{"compound": "O4PRh", "space_group": "Imma, no. 74", "method": "r²SCAN", "average Rh Bader charge [e]": 1.52, "average P Bader charge [e]": 3.85, "average O Bader charge [e]": -1.34}
{"compound": "Cu2LiPSe4", "space_group": "I-42m, no. 121", "method": "HSE06", "calculated energy band gap [eV]": 2.06}
{"compound": "La4Rh7Sb6", "space_group": "Im-3m, no. 229", "method": "r²SCAN", "color coordinate L*": 72, "CIELAB a* (+ red, − green)": 7, "color parameter b*": 1, "CIELAB chroma C*": 7}
{"compound": "SrLa2In6", "space_group": "P6/mmm", "method": "r²SCAN", "bulk modulus [GPa]": 48}
{"compound": "AcAs", "space_group": "Fm-3m, no. 225", "method": "r2SCAN+rVV10", "calculated energy band gap [eV]": 0.29}
{"compound": "Ge3Ir4MgY2", "space_group": "P-4m2, no. 115", "method": "r²SCAN", "stiffness matrix element C11 [GPa]": 211, "stiffness matrix element C12 [GPa]": 134, "stiffness matrix element C13 [GPa]": 129, "stiffness matrix element C33 [GPa]": 213, "stiffness matrix element C44 [GPa]": 42.7, "stiffness matrix element C66 [GPa]": 73.9}
{"compound": "Pd8Sn2Te", "space_group": "I4/mmm", "method": "r²SCAN", "formation enthalpy [eV/atom]": -0.43}
{"compound": "Ga2S3", "space_group": "R-3c, no. 167", "method": "r2SCAN+rVV10", "magnetization M [μB per atom]": 0.00}